{"formula": "trigonal CaPdSeO6", "sg": "P312", "case": "at 300 K", "xc": "DFT (r2SCAN)", "lattice thermal conductivity along the a axis [W/m·K]": 20, "lattice thermal conductivity κ_l in the b direction [W/m·K]": 20, "κ_lat (c axis) [W/m·K]": 6.2}
{"formula": "orthorhombic iron cobaltite", "sg": "Imma", "case": "at 300 K", "xc": "r²SCAN+U", "lattice thermal conductivity along the a axis [W/m·K]": 32, "lattice thermal conductivity κ_l in the b direction [W/m·K]": 32, "κ_lat (c axis) [W/m·K]": 31}
{"formula": "rhombohedral Mg2Cr3VS8", "sg": "R-3m", "case": "at 300 K", "xc": "DFT (r2SCAN)", "κ_L [W/m·K]": 6.6, "isotopically pure κ_ph [W/m·K]": 6.6, "lattice thermal conductivity at a grain size of 100 nm [W/m·K]": 3.5, "lattice contribution to the thermal diffusivity [mm²/s]": 3.4, "isochoric heat capacity Cv [MJ/(m³ K)]": 1.92, "heat-capacity-weighted phonon–phonon linewidth in per cent of frequency": 1.2}
{"formula": "triclinic sodium calcium pyrophosphate", "sg": "P-1", "case": "at 300 K", "xc": "DFT (r2SCAN)", "κ_L [W/m·K]": 1.4, "isotopically pure κ_ph [W/m·K]": 1.4, "lattice thermal conductivity at a grain size of 100 nm [W/m·K]": 1.3, "lattice contribution to the thermal diffusivity [mm²/s]": 0.64, "isochoric heat capacity Cv [MJ/(m³ K)]": 2.19, "heat-capacity-weighted phonon–phonon linewidth in per cent of frequency": 4.7}
{"formula": "monoclinic Gd5O4(SeO3)2Br3", "sg": "C2/m", "case": "at 300 K", "xc": "DFT (r2SCAN)", "κ_L [W/m·K]": 0.98, "isotopically pure κ_ph [W/m·K]": 0.98, "lattice thermal conductivity at a grain size of 100 nm [W/m·K]": 0.90, "lattice contribution to the thermal diffusivity [mm²/s]": 0.49, "isochoric heat capacity Cv [MJ/(m³ K)]": 1.99, "heat-capacity-weighted phonon–phonon linewidth in per cent of frequency": 6.7}
{"formula": "CdCl2-type nickel(II) iodide", "sg": "R-3m", "case": "at 600 K", "xc": "r²SCAN+U+rVV10", "lattice thermal conductivity along the a axis [W/m·K]": 2.9, "lattice thermal conductivity κ_l in the b direction [W/m·K]": 2.9, "κ_lat (c axis) [W/m·K]": 0.38}
{"formula": "LiRaYS3", "sg": "Cmcm", "case": "at 300 K", "xc": "DFT (r2SCAN)", "lattice thermal conductivity along the a axis [W/m·K]": 3.9, "lattice thermal conductivity κ_l in the b direction [W/m·K]": 2.0, "κ_lat (c axis) [W/m·K]": 2.7}
{"formula": "monoclinic cupric fluoride", "sg": "P2_1/c", "case": "at 300 K", "xc": "DFT (r2SCAN)", "κ_L [W/m·K]": 6.5, "isotopically pure κ_ph [W/m·K]": 6.5, "lattice thermal conductivity at a grain size of 100 nm [W/m·K]": 5.5, "lattice contribution to the thermal diffusivity [mm²/s]": 2.1, "isochoric heat capacity Cv [MJ/(m³ K)]": 3.07, "heat-capacity-weighted phonon–phonon linewidth in per cent of frequency": 3.0}
{"formula": "GeSi3", "sg": "P-4m2", "case": "at 600 K", "xc": "DFT (r2SCAN)", "lattice thermal conductivity along the a axis [W/m·K]": 41, "lattice thermal conductivity κ_l in the b direction [W/m·K]": 41, "κ_lat (c axis) [W/m·K]": 31}
{"formula": "orthorhombic Y2InSbO7", "sg": "Imma", "case": "at 300 K", "xc": "DFT (r2SCAN)", "κ_L [W/m·K]": 2.7, "isotopically pure κ_ph [W/m·K]": 2.7, "lattice thermal conductivity at a grain size of 100 nm [W/m·K]": 2.0, "lattice contribution to the thermal diffusivity [mm²/s]": 1.1, "isochoric heat capacity Cv [MJ/(m³ K)]": 2.51, "heat-capacity-weighted phonon–phonon linewidth in per cent of frequency": 5.9}
{"formula": "monoclinic CaGe2O5", "case": "at 300 K", "xc": "DFT (r2SCAN)", "lattice thermal conductivity along the a axis [W/m·K]": 6.9, "lattice thermal conductivity κ_l in the b direction [W/m·K]": 6.3, "κ_lat (c axis) [W/m·K]": 7.1}
{"formula": "rhombohedral Cd4TeS3", "sg": "R3m", "case": "at 300 K", "xc": "r²SCAN+rVV10", "κ_L [W/m·K]": 3.7, "isotopically pure κ_ph [W/m·K]": 3.8, "lattice thermal conductivity at a grain size of 100 nm [W/m·K]": 2.5, "lattice contribution to the thermal diffusivity [mm²/s]": 2.6, "isochoric heat capacity Cv [MJ/(m³ K)]": 1.43, "heat-capacity-weighted phonon–phonon linewidth in per cent of frequency": 1.8}
{"formula": "triclinic La2SiO4(CO3)", "sg": "P-1", "case": "at 600 K", "xc": "DFT (r2SCAN)", "κ_L [W/m·K]": 1.4, "isotopically pure κ_ph [W/m·K]": 1.4, "lattice thermal conductivity at a grain size of 100 nm [W/m·K]": 1.3, "lattice contribution to the thermal diffusivity [mm²/s]": 0.50, "isochoric heat capacity Cv [MJ/(m³ K)]": 2.79, "heat-capacity-weighted phonon–phonon linewidth in per cent of frequency": 5.0}
{"formula": "orthorhombic Ca2ZrO4", "sg": "Pbam", "case": "at 600 K", "xc": "DFT (r2SCAN)", "lattice thermal conductivity along the a axis [W/m·K]": 3.5, "lattice thermal conductivity κ_l in the b direction [W/m·K]": 3.3, "κ_lat (c axis) [W/m·K]": 6.5}
{"formula": "CdBeO2", "sg": "I-42d", "case": "at 300 K", "xc": "DFT (r2SCAN)", "κ_L [W/m·K]": 8.9, "isotopically pure κ_ph [W/m·K]": 9.1, "lattice thermal conductivity at a grain size of 100 nm [W/m·K]": 5.1, "lattice contribution to the thermal diffusivity [mm²/s]": 3.2, "isochoric heat capacity Cv [MJ/(m³ K)]": 2.79, "heat-capacity-weighted phonon–phonon linewidth in per cent of frequency": 1.7}
{"formula": "MgGaAlTe4", "sg": "I-4", "case": "at 300 K", "xc": "r²SCAN+rVV10", "κ_L [W/m·K]": 4.8, "isotopically pure κ_ph [W/m·K]": 4.9, "lattice thermal conductivity at a grain size of 100 nm [W/m·K]": 2.7, "lattice contribution to the thermal diffusivity [mm²/s]": 3.9, "isochoric heat capacity Cv [MJ/(m³ K)]": 1.22, "heat-capacity-weighted phonon–phonon linewidth in per cent of frequency": 0.88}